[LDA] NbMoOsPt (space group Pmm2): atomic volume = 15 Å³/atom